* Cd2SeTe (Pmmn): r²SCAN+rVV10 unit cell volume 203.4 Å³, number of formula units Z 2
* YPd₂Pt (P4/mmm): DFT-r2SCAN unit-cell volume 68.72 Å³, number of atoms in the cell 4, volume per atom 17.18 Å³
* Cs₂AgCu₂Br₆ (C2/m): r²SCAN+rVV10 cell volume (22 atoms) 681.8 Å³
* PbMgS₂ (R3̄m): AM05 unit cell volume (hexagonal axes, 12 atoms) 259.7 Å³
* Mg₂PBr (R3̄m): DFT-r2SCAN cell volume (hexagonal axes, 12 atoms) 258.7 Å³
* monoclinic Y2O3 (C2/m): PBE0 volume of the conventional unit cell (Z = 6) 410.1 Å³
* Sr₂Gd₂O₅ (Cmcm): DFT-r2SCAN unit cell volume (Z = 4) 574.2 Å³
* CsKSn₂O₃ (R3̄m): DFT-r2SCAN volume of the conventional unit cell (hexagonal axes, 21 atoms) 513.9 Å³
* Ga₃NAs₂ (Imm2): DFT-PBEsol conventional cell volume 219.0 Å³, number of atoms in the cell 12, volume per atom 18.25 Å³
* LiBiV₂O₇ (C2): DFT-PBEsol volume of the unit cell (Z = 2) 301.8 Å³, volume per atom 13.72 Å³
* Na₂TiF₆ (sodium hexafluorotitanate) (P6̄2m): DFT-PBEsol volume of the unit cell 94.62 Å³, number of formula units Z 1
* Ag₂HgBi (F4̄3m): PBE+D3(BJ) volume of the conventional unit cell 353.5 Å³, number of atoms in the cell 16